We ran r²SCAN+rVV10 on YAgSe2 (space group R-3m) and found that its hole effective mass in the ab plane is 0.56 m_0 and its hole effective mass along c is 0.68 m_0.
When InKSSe₂Si (space group C2/m, #12) is calculated with r²SCAN+rVV10, the b-axis hole effective mass is 0.33 m_0, the hole mass mh at 8 degrees from [101̄] is 2.4 m_0 and the hole mass mh at 12 degrees from [101] is 5.3 m_0.
When AgBr₆Tl₂V (space group P1̄, #2) is calculated with r²SCAN+U+rVV10, the effective mass of holes at 18° to the a-axis is 3.3 m_0, the mh* (17° from b*) is 6.2 m_0 and the hole mass mh at 23 degrees from [101] is 9.5 m_0.
When C₈H₁₄O₄ (space group P2₁/c, #14) is calculated with r²SCAN+rVV10, the hole mass mh at 27 degrees from [101] is 18 m_0 and the b-axis hole effective mass is 35 m_0.
We ran r²SCAN+rVV10 on AgInMg₂Se₄ (space group I4̄2m, #121) and found that its hole effective mass in the ab plane is 1.0 m_0 and its hole effective mass along c is 1.5 m_0.
When BaNpRb₂Te₄ (space group P2/m, #10) is calculated with r²SCAN+rVV10, the effective hole mass parallel to a is 0.45 m_0 and the b-axis hole effective mass is 3.0 m_0.
We ran r²SCAN+U on ordered Na₂.₅Li₀.₅CoCO₇P (space group P1, #1) and found that its hole effective mass mh* at 11° from [010] is 36 m_0.
We ran r²SCAN+rVV10 on Cl₅CsTi (space group Imm2, #44) and found that its effective hole mass parallel to a is 2.1 m_0, its b-axis hole effective mass is 4.5 m_0 and its hole effective mass along c is 11 m_0.